DFT results

Li4SrYb2P4 (Immm) by r²SCAN → plasma frequency 1.24 eV, rms Fermi velocity 1.45 ×10⁵ m/s, resistivity times mean free path 92.6 ×10⁻¹⁶ Ω m², lowest plasma frequency 0.18 eV, highest plasma frequency 1.86 eV, resistivity times mean free path along best axis 51.3 ×10⁻¹⁶ Ω m²
Ba2AuPaTe5 (Cmc21) by r²SCAN+rVV10 → electrons per atom (filled shells, Ba 5p) 6.0, band centre from the valence band top (filled shells, Ba 5p) -13.41 eV, electrons per atom (filled shells, Au 5d) 9.7, band centre from the valence band top (filled shells, Au 5d) -4.19 eV, electrons per atom (filled shells, Pa 6d) 2.9, electrons per atom (filled shells, Pa 5f) 1.7
Ba4N2ClF (R-3m) by r²SCAN+rVV10 → mean Bader basin volume (Ba) 27.0 Å³, mean Bader basin volume (N) 20.7 Å³, mean Bader basin volume (Cl) 32.6 Å³, mean Bader basin volume (F) 16.5 Å³
InGa7As8 (F-43m), C_As, 16e Wyckoff site, (x, y, z) = (0.13, 0.13, 0.13) by r²SCAN with HSE06 band edges → transition level above valence band (0/-1) 0.03 eV, transition level below conduction band (0/-1) 1.02 eV
Zr2Te (Pnma) by r²SCAN → rms displacement along one axis at 298 K (Zr) 0.075 Å, rms displacement along one axis at 298 K (Te) 0.071 Å
LaNiSb (F-43m) by r²SCAN → mean Bader basin volume (La) 22.1 Å³, mean Bader basin volume (Ni) 17.1 Å³, mean Bader basin volume (Sb) 32.8 Å³
TiMn3Co4 (Im-3m) by PBEsol+DMFT → largest lasting moment of a d shell in the paramagnet 3.346 μB, largest instantaneous moment of a d shell 3.546 μB
TaIrRh (10-10) (P63/mmc), film thickness 3.8 Å by PBEsol+DMFT → largest lasting moment of a d shell in the paramagnet 0.041 μB, largest instantaneous moment of a d shell 1.250 μB, mass enhancement of the quasiparticles 1.028